DFT results

crystal, symmetry, system, lab value, theory, result
KLa₂NbO₆, No. 12, +2% biaxial strain in the (001) plane, -, GGA-PBEsol, lowest zone-center optical phonon frequency (negative if imaginary) 84.42 1/cm
Ag3Sb, Pmmn, +2.25% biaxial strain in the (010) plane, -, GGA-PBEsol, lowest zone-center optical phonon frequency (negative if imaginary) 47.47 1/cm
K2CdSnS4, I-42m, +1.5% biaxial strain in the (110) plane, -, r2SCAN meta-GGA, "lowest zone-center optical phonon frequency (negative if imaginary) 63.89 1/cm; mean clamped-ion dielectric constant 4.446; n_avg (long-wavelength limit, mean over directions) 2.108"
La₂PbTiO₆, No. 148, -, -, MACE-MPA-0 (machine-learned potential), lowest zone-center optical phonon frequency (negative if imaginary) 47.25 1/cm
Zr₄CB₃, No. 10, -, -, MACE-MPA-0 (machine-learned potential), lowest zone-center optical phonon frequency (negative if imaginary) -178.7 1/cm
tellurium disulfide (TeS₂), No. 166, -3% biaxial strain in the (0001) plane, -, HSE06+D3, lowest zone-center optical phonon frequency (negative if imaginary) -32.83 1/cm
Ag₂B, No. 194, -, -, AM05, lowest zone-center optical phonon frequency (negative if imaginary) 59.66 1/cm
KSbTe₂, No. 99, -, -, BEEF-vdW, lowest zone-center optical phonon frequency (negative if imaginary) -109.0 1/cm
Ba2SrS3, P-3m1, -, -, rev-vdW-DF2, lowest zone-center optical phonon frequency (negative if imaginary) 68.55 1/cm
Ni₅Ag, No. 123, -, -, r2SCAN meta-GGA, lowest zone-center optical phonon frequency (negative if imaginary) 85.65 1/cm
SrGaP, No. 129, -, -, r2SCAN meta-GGA, lowest zone-center optical phonon frequency (negative if imaginary) -62.63 1/cm
γ-magnesium orthogermanate, -, at 3 GPa, -, GGA-PBEsol, lowest zone-center optical phonon frequency (negative if imaginary) 207.8 1/cm; directionally averaged lattice thermal conductivity κL at 300 K 37.50 W/m-K; average κL at 300 K (isotopically pure) 39.30 W/m-K
TiSi₃C₄, No. 156, +2.4% uniaxial strain along [0001], -, r2SCAN meta-GGA, lowest zone-center optical phonon frequency (negative if imaginary) 115.1 1/cm; directionally averaged lattice thermal conductivity κL at 300 K 126.8 W/m-K; phonon thermal conductivity perpendicular to the c-axis at 300 K 167.0 W/m-K; c-axis component of the lattice thermal conductivity tensor at 300 K 46.33 W/m-K; average κL at 300 K (isotopically pure) 142.4 W/m-K
ordered HgS₀.₅Se₀.₂₅Te₀.₂₅, No. 121, on the lattice of Cd4S2SeTe, -, MACE-MPA-0 (machine-learned potential), lowest zone-center optical phonon frequency (negative if imaginary) 13.04 1/cm
alpha-trisilicon tetranitride, -, +2.25% shear strain between [0001] and [11-20], "unstrained Si3N4 (amorphous): electronic permittivity 4.2; unstrained Si3N4 (α, P31c): refractive index 2.1 (single crystal)", r2SCAN meta-GGA, "lowest zone-center optical phonon frequency (negative if imaginary) 202.7 1/cm; mean clamped-ion dielectric constant 4.018; n_avg (long-wavelength limit, mean over directions) 2.005"
GaZn2SbSO5, P1, -, -, r2SCAN meta-GGA, lowest zone-center optical phonon frequency (negative if imaginary) 72.44 1/cm
SrFe₂C₂, No. 139, -, -, r2SCAN meta-GGA, lowest zone-center optical phonon frequency (negative if imaginary) 108.4 1/cm
ordered Mg₀.₄Zn₀.₆O, No. 8, -, -, MACE-MPA-0 (machine-learned potential), lowest zone-center optical phonon frequency (negative if imaginary) 105.4 1/cm
Ca₂SCl₂, No. 164, -, -, HSE06+D3, lowest zone-center optical phonon frequency (negative if imaginary) 90.12 1/cm
Zr₄Cr, No. 166, -, -, HSE06 hybrid DFT, lowest zone-center optical phonon frequency (negative if imaginary) 113.6 1/cm
ZrZn₂Ga, No. 194, -, -, PET-MAD-S 1.6 (machine-learned potential), lowest zone-center optical phonon frequency (negative if imaginary) 59.93 1/cm
Ti2NbCu6, P6/mmm, -, -, PET-MAD-S 1.6 (machine-learned potential), lowest zone-center optical phonon frequency (negative if imaginary) 16.92 1/cm
Ca4SeTe3, Cmmm, +3% uniaxial strain along [010], -, r2SCAN meta-GGA, "lowest zone-center optical phonon frequency (negative if imaginary) 63.29 1/cm; mean clamped-ion dielectric constant 5.667; n_avg (long-wavelength limit, mean over directions) 2.381"
Ag₅Al, No. 123, -1.5% uniaxial strain along [100], -, HSE06 hybrid DFT, lowest zone-center optical phonon frequency (negative if imaginary) 56.58 1/cm
ordered HgSe₀.₇₅Te₀.₂₅, No. 160, "+2.4% biaxial strain in the (11-20) plane, other dimensions held", -, GGA-PBEsol, lowest zone-center optical phonon frequency (negative if imaginary) 19.81 1/cm
Pd₂Ag₂Al, No. 139, -, -, GGA-PBEsol, "lowest zone-center optical phonon frequency (negative if imaginary) 86.03 1/cm; ρab (phonon-limited, 300 K) 4.154 μΩ-cm; phonon-limited resistivity along the c axis at 300 K 3.127 μΩ-cm; electron-phonon interaction constant lambda 0.136; mean free path of electrons at 300 K 35.38 nm"
In₄NP₃, No. 160, +2% biaxial strain in the (0001) plane, -, r2SCAN meta-GGA, lowest zone-center optical phonon frequency (negative if imaginary) 43.31 1/cm
ordered Cd₀.₂Zn₀.₈Se₀.₄Te₀.₆, No. 160, -1% uniaxial strain along [1-100], -, Stillinger-Weber (force field), lowest zone-center optical phonon frequency (negative if imaginary) 33.12 1/cm
ZnZrO3, R3c, -, -, MACE-MPA-0 (machine-learned potential), lowest zone-center optical phonon frequency (negative if imaginary) 53.01 1/cm
TaW₂Ti₂, No. 139, -, -, GGA-PBEsol, "lowest zone-center optical phonon frequency (negative if imaginary) 83.60 1/cm; ρab (phonon-limited, 300 K) 31.59 μΩ-cm; phonon-limited resistivity along the c axis at 300 K 64.92 μΩ-cm; electron-phonon interaction constant lambda 1.140; mean free path of electrons at 300 K 2.113 nm"
FrHO, No. 36, -, -, GGA-PBEsol, "lowest zone-center optical phonon frequency (negative if imaginary) 47.41 1/cm; mean clamped-ion dielectric constant 3.416; n_avg (long-wavelength limit, mean over directions) 1.848"
CSi₃, No. 63, -, -, GGA-PBEsol, lowest zone-center optical phonon frequency (negative if imaginary) 132.4 1/cm